First-principles data

Formula; Symmetry; System; Functional; Result
Rb6Si2O7; No. 14; at 300 kelvin; r2SCAN meta-GGA; "cutoff frequency for 50% of the phonon heat transport in 100 nm grains 34 1/cm; cutoff frequency for 90% of the phonon heat transport in 100 nm grains 201 1/cm"
Cu2AuGaS4; No. 121; -; r2SCAN meta-GGA; B_0 85 GPa